tetragonal CuMg15S16 (I4/mmm) | r2SCANh | net magnetic moment 0.00 μB/formula unit
tetragonal CoGaGe (P4/nmm) | DFT (r2SCAN) (remark: other calculations of this phase find no net moment) | magnetic moment per formula unit 0.65 μB